First-principles data

We ran r2SCAN on NaNdO2 in I4_1/amd (absolute temperature 600 K) and found that its lattice heat conductivity is 2.8 W/(m K), its phonon thermal conductivity of the isotopically pure crystal is 2.8 W/(m K), its polycrystalline lattice thermal conductivity (100 nm grain size) is 2.1 W/(m K), its phonon thermal diffusivity is 1.1 mm²/s, its constant-volume volumetric heat capacity ρc_v is 2.58 MJ/(m³ K) and its heat-capacity-weighted anharmonic phonon linewidth as a percentage of frequency is 7.7.
When Cu2Al2TeS3 in C2 (absolute temperature 600 K) is calculated with r2SCAN, the lattice heat conductivity is 2.6 W/(m K), the phonon thermal conductivity of the isotopically pure crystal is 2.6 W/(m K), the polycrystalline lattice thermal conductivity (100 nm grain size) is 1.5 W/(m K), the phonon thermal diffusivity is 1.3 mm²/s, the constant-volume volumetric heat capacity ρc_v is 1.97 MJ/(m³ K) and the heat-capacity-weighted anharmonic phonon linewidth as a percentage of frequency is 7.3.
When CdBeO2 in I-42d (absolute temperature 600 K) is calculated with r2SCAN, the lattice heat conductivity is 4.3 W/(m K), the phonon thermal conductivity of the isotopically pure crystal is 4.4 W/(m K), the polycrystalline lattice thermal conductivity (100 nm grain size) is 3.2 W/(m K), the phonon thermal diffusivity is 1.2 mm²/s, the constant-volume volumetric heat capacity ρc_v is 3.60 MJ/(m³ K) and the heat-capacity-weighted anharmonic phonon linewidth as a percentage of frequency is 4.0.
We ran r2SCAN on Sm4N2S3 in C2/m (absolute temperature 600 K) and found that its lattice contribution to the thermal conductivity parallel to a is 2.5 W/(m K), its b-direction phonon thermal conductivity k_ph is 5.2 W/(m K) and its lattice thermal conductivity along the c axis is 2.8 W/(m K).
We ran r2SCAN on Y2IrO6 in P2_1/c (absolute temperature 300 K) and found that its lattice heat conductivity is 3.7 W/(m K), its phonon thermal conductivity of the isotopically pure crystal is 3.7 W/(m K), its polycrystalline lattice thermal conductivity (100 nm grain size) is 2.6 W/(m K), its phonon thermal diffusivity is 1.5 mm²/s, its constant-volume volumetric heat capacity ρc_v is 2.46 MJ/(m³ K) and its heat-capacity-weighted anharmonic phonon linewidth as a percentage of frequency is 2.7.
When BiAlO3 in R-3 (absolute temperature 300 K) is calculated with r²SCAN+rVV10, the lattice heat conductivity is 13 W/(m K), the phonon thermal conductivity of the isotopically pure crystal is 13 W/(m K), the polycrystalline lattice thermal conductivity (100 nm grain size) is 6.8 W/(m K), the phonon thermal diffusivity is 6.3 mm²/s, the constant-volume volumetric heat capacity ρc_v is 2.14 MJ/(m³ K) and the heat-capacity-weighted anharmonic phonon linewidth as a percentage of frequency is 1.2.
When InCrSbO6 in P42nm (at 300 K) is calculated with r²SCAN+U, the lattice contribution to the thermal conductivity parallel to a is 13 W/(m K), the b-direction phonon thermal conductivity k_ph is 13 W/(m K) and the lattice thermal conductivity along the c axis is 13 W/(m K).
When PbHfO3 in Pbam (at 300 K) is calculated with r2SCAN, the lattice heat conductivity is 1.2 W/(m K), the phonon thermal conductivity of the isotopically pure crystal is 1.2 W/(m K), the polycrystalline lattice thermal conductivity (100 nm grain size) is 1.1 W/(m K), the phonon thermal diffusivity is 0.48 mm²/s, the constant-volume volumetric heat capacity ρc_v is 2.47 MJ/(m³ K) and the heat-capacity-weighted anharmonic phonon linewidth as a percentage of frequency is 7.8.
When La4FeOS6 in Cm (absolute temperature 300 K) is calculated with r2SCAN, the lattice heat conductivity is 0.77 W/(m K), the phonon thermal conductivity of the isotopically pure crystal is 0.77 W/(m K), the polycrystalline lattice thermal conductivity (100 nm grain size) is 0.66 W/(m K), the phonon thermal diffusivity is 0.46 mm²/s, the constant-volume volumetric heat capacity ρc_v is 1.68 MJ/(m³ K) and the heat-capacity-weighted anharmonic phonon linewidth as a percentage of frequency is 3.2.
We ran r²SCAN+U on Mg14NiCoO16 in Pmmm (absolute temperature 600 K) and found that its lattice heat conductivity is 16 W/(m K), its phonon thermal conductivity of the isotopically pure crystal is 16 W/(m K), its polycrystalline lattice thermal conductivity (100 nm grain size) is 8.9 W/(m K), its phonon thermal diffusivity is 3.8 mm²/s, its constant-volume volumetric heat capacity ρc_v is 4.12 MJ/(m³ K) and its heat-capacity-weighted anharmonic phonon linewidth as a percentage of frequency is 2.1.
When La2MnTiO6 in P2_1/c (absolute temperature 600 K) is calculated with r²SCAN+U, the lattice contribution to the thermal conductivity parallel to a is 2.1 W/(m K), the b-direction phonon thermal conductivity k_ph is 1.7 W/(m K) and the lattice thermal conductivity along the c axis is 2.2 W/(m K).
When Ba3Ge6O12N2 in P-3 (absolute temperature 300 K) is calculated with r2SCAN, the lattice contribution to the thermal conductivity parallel to a is 2.0 W/(m K), the b-direction phonon thermal conductivity k_ph is 2.0 W/(m K) and the lattice thermal conductivity along the c axis is 1.2 W/(m K).
We ran r²SCAN+U on barbosalite (Fe3(PO4)2(OH)2) (absolute temperature 300 K) and found that its lattice heat conductivity is 3.3 W/(m K), its phonon thermal conductivity of the isotopically pure crystal is 3.3 W/(m K), its polycrystalline lattice thermal conductivity (100 nm grain size) is 2.8 W/(m K), its phonon thermal diffusivity is 1.3 mm²/s, its constant-volume volumetric heat capacity ρc_v is 2.48 MJ/(m³ K) and its heat-capacity-weighted anharmonic phonon linewidth as a percentage of frequency is 3.0.
We ran r²SCAN+U on CsNiPdF5 in Imma (at 300 K) and found that its lattice contribution to the thermal conductivity parallel to a is 0.62 W/(m K), its b-direction phonon thermal conductivity k_ph is 1.4 W/(m K) and its lattice thermal conductivity along the c axis is 1.2 W/(m K).
When GaRuF6 in R-3 (at 600 K) is calculated with r2SCAN, the lattice heat conductivity is 6.2 W/(m K), the phonon thermal conductivity of the isotopically pure crystal is 6.2 W/(m K), the polycrystalline lattice thermal conductivity (100 nm grain size) is 5.0 W/(m K), the phonon thermal diffusivity is 1.9 mm²/s, the constant-volume volumetric heat capacity ρc_v is 3.30 MJ/(m³ K) and the heat-capacity-weighted anharmonic phonon linewidth as a percentage of frequency is 5.4.
When ZnO (P63mc) is measured, the thermal conductivity is 0.6 W/(cm K). When zinc blende ZnO (absolute temperature 300 K) is calculated with r2SCAN, the lattice heat conductivity is 53 W/(m K), the phonon thermal conductivity of the isotopically pure crystal is 60 W/(m K), the polycrystalline lattice thermal conductivity (100 nm grain size) is 24 W/(m K), the phonon thermal diffusivity is 19 mm²/s, the constant-volume volumetric heat capacity ρc_v is 2.81 MJ/(m³ K) and the heat-capacity-weighted anharmonic phonon linewidth as a percentage of frequency is 0.72.